First-principles data

compound; space group; system; functional; remark; result; lab value
Sc5Si2S3; Cmmm; -; r2SCAN meta-GGA; -; "density 3.50 g/cm³; energy above competing phases 2 meV/atom; cohesive energy 5.46 eV/atom; states at Fermi level 0.40 per eV per atom"; -
ordered Ba0.2Ca0.8O; R-3m; -; r2SCAN meta-GGA; -; "density 4.15 g/cm³; energy above competing phases 62 meV/atom; cohesive energy 5.52 eV/atom"; -
RuSbO4; I4_1md; -; r2SCAN meta-GGA; -; "density 7.04 g/cm³; energy above competing phases -8 meV/atom; cohesive energy 4.72 eV/atom"; -
C22H24N4O4Zn; P-1; -; r2SCAN+rVV10; -; density 1.48 g/cm³; -
a-Si0.7Al0.22Zr0.08O0.868N0.682; -; -; r2SCAN+rVV10; a learned potential made the glass; density 3.11 g/cm³; -
Ho5Cr2O12; C2; -; r2SCAN+U; -; density 7.90 g/cm³; -
amorphous Al52Ti26Zr13Bi9 oxide; -; -; r2SCAN+rVV10; a learned potential made the glass; density 4.43 g/cm³; -
YPt5As; P4/mmm; -; r2SCAN meta-GGA; -; "density 15.89 g/cm³; energy above competing phases -21 meV/atom; cohesive energy 5.83 eV/atom; states at Fermi level 0.25 per eV per atom"; -
Fe3Pt2Ga; Immm; -; r2SCAN meta-GGA; -; "density 12.77 g/cm³; energy above competing phases 40 meV/atom; cohesive energy 5.03 eV/atom; states at Fermi level 0.50 per eV per atom"; -
Na2LiTaNb2O6; R3m; -; r2SCAN meta-GGA; -; "density 6.68 g/cm³; energy above competing phases 38 meV/atom; cohesive energy 5.94 eV/atom"; -
ZrTe2; Pnma; -; r2SCAN meta-GGA; -; "density 6.44 g/cm³; energy above competing phases 100 meV/atom; cohesive energy 4.37 eV/atom"; ZrTe2 (P-3m1): density 6.38 g/cm³, cohesive energy 4.58 eV per atom (heats of formation)
amorphous 80Al2O3·12Sc2O3·8La2O3; -; -; r2SCAN+rVV10; a learned potential made the glass; density 3.48 g/cm³; -
Fe82Nb18 metallic glass; -; -; r2SCAN meta-GGA; a learned potential made the glass; "density 7.933 g/cm³; mean coordination 12.605; mean bond length 2.656 Å; formation energy 0.145 eV/atom"; -
amorphous In81Ge19 oxide; -; -; r2SCAN+rVV10; a learned potential made the glass; "density 6.567 g/cm³; Young's modulus 103.033 GPa; mean coordination of the cations 5.603; mean bond length 2.116 Å; formation energy -1.789 eV/atom"; -
YNbAl4; F-43m; -; r2SCAN meta-GGA; -; "density 4.495 g/cm³; mean distance to the nearest neighbour 2.809 Å; lattice constant a 7.537 Å; mean distance from the Y site to its 16 nearest neighbours 3.161 Å"; -
BiMnVO5; P-1; -; r2SCAN+U; -; "density 5.80 g/cm³; energy above competing phases -20 meV/atom"; -
Co55Nb20Hf10Si15 metallic glass; -; -; r2SCAN meta-GGA; a learned potential made the glass; density 9.15 g/cm³; -
a-Hf0.61Y0.31Si0.08O1.632N0.142; -; -; r2SCAN+rVV10; a learned potential made the glass; "density 7.573 g/cm³; Young's modulus 128.422 GPa; mean coordination of the cations 6.075; mean bond length 2.148 Å; formation energy -3.540 eV/atom"; -
Ti2NbO5; Pmn21; no spin; r2SCAN+U; -; "density 5.12 g/cm³; states at Fermi level 0.369 per eV per atom"; -
amorphous 77.3SnO2·22.7In2O3; -; -; r2SCAN+rVV10; a learned potential made the glass; density 6.74 g/cm³; -
amorphous 42.9Ta2O5·57.1ZrO2; -; -; r2SCAN+rVV10; a learned potential made the glass; density 6.82 g/cm³; -
amorphous 69.3ZnO·30.7In2O3; -; -; r2SCAN+rVV10; a learned potential made the glass; density 6.32 g/cm³; -
SiTe; R3m; -; r2SCAN+rVV10; -; "density 5.22 g/cm³; energy above competing phases 316 meV/atom; cohesive energy 3.43 eV/atom"; -
Hf3In2B4; P-3m1; -; r2SCAN meta-GGA; -; "density 10.57 g/cm³; energy above competing phases 74 meV/atom; cohesive energy 6.14 eV/atom; states at Fermi level 0.43 per eV per atom"; -